Simulation summary

Crystal	Symmetry	Method	Share of the lattice thermal conductivity that is tunnelling between modes in r2SCAN with dispersion forces at 300 K [%]	Ratio of the best direction's lattice thermal conductivity to the worst's at 300 K by the Boltzmann equation in r2SCAN	Lattice thermal conductivity in its worst direction at 300 K by the Boltzmann equation in r2SCAN [W/(m K)]	Mean width of the phonons, as a share of their frequency, in r2SCAN with dispersion forces at 300 K [%]	Mean lattice thermal conductivity at 300 K by the Boltzmann equation in r2SCAN [W/(m K)]
CdCu2SSnTe3	Cm, no. 8	Boltzmann equation in r2SCAN+rVV10	2.00	1.34	3.30	2.1	3.93